Formula & Symmetry & Theory & Electronic density of states at the Fermi level N(E$_F$) [per eV per atom] \\
\hline
Ba$_2$BiSb$_2$ & P4/mbm & r2SCAN+rVV10 & 0.59 \\
Sr$_3$Ag$_4$In$_4$ & Immm & DFT-r2SCAN & 0.59 \\
Mg2InGa6 & Immm & DFT-r2SCAN & 0.31 \\
MoRhPt$_4$ & C2/m & DFT-r2SCAN & 1.20 \\
MgMnB4 & Pbam & DFT-r2SCAN & 0.11 \\
ScHf$_3$Ti$_2$ & P-62m & DFT-r2SCAN & 0.62 \\
KNaAsSe3 & Cmcm & r2SCAN+rVV10 & 0.073 \\
Hf$_4$Ru$_3$Cu & Pmmm & DFT-r2SCAN & 0.46 \\
CaTiSb & P4/nmm & DFT-r2SCAN & 0.15 \\
Sr$_2$AgGa$_5$ & Cmcm & DFT-r2SCAN & 0.34 \\
Y$_6$GaS$_5$ & C2/m & DFT-r2SCAN & 0.33 \\
Lu$_2$HfIr$_3$ & P4/mmm & DFT-r2SCAN & 0.37 \\
BaCu$_4$SbAs$_2$ & P4/mmm & DFT-r2SCAN & 0.34 \\
Sc$_2$Pd$_3$Sn$_2$ & R3m & DFT-r2SCAN & 0.67 \\
La2YMg2 & Cmmm & DFT-r2SCAN & 0.84 \\
Ag7Al & P4/mmm & DFT-r2SCAN & 0.27 \\
ZrPtAl & Pnma & DFT-r2SCAN & 0.50 \\
Mg3NiPd2 & P4/mmm & DFT-r2SCAN & 0.36 \\
Mg2ZnAl3 & Cm & DFT-r2SCAN & 0.22 \\
K$_2$Ni$_2$PuS$_4$ & C2/m & DFT-r2SCAN & 0.45 \\
Ca2CuGe & P21/m & DFT-r2SCAN & 0.50 \\
ScMg$_2$Sn$_2$ & Cmcm & DFT-r2SCAN & 0.34 \\
CuGeTe$_4$ & C2/m & r2SCAN+rVV10 & 0.55 \\
IrInSn$_3$ & Pmma & DFT-r2SCAN & 0.44 \\
Mg2Ga5 & C2/m & DFT-r2SCAN & 0.32 \\
CoSn$_4$Bi & C2/c & DFT-r2SCAN & 0.55 \\
La$_4$Ni$_3$Ge$_8$ & Pmm2 & DFT-r2SCAN & 0.41 \\
Sc$_2$ZrAu$_2$ & P4/mbm & DFT-r2SCAN & 0.83 \\
Ta$_5$Ga$_2$Al & I4/mcm & DFT-r2SCAN & 0.50 \\
CaLaCu$_2$Si$_2$ & P-3m1 & DFT-r2SCAN & 0.34 \\
BaPt2InSn & P4/nmm & DFT-r2SCAN & 0.42 \\
HfPd$_9$Sn$_2$ & P4/mmm & DFT-r2SCAN & 0.18 \\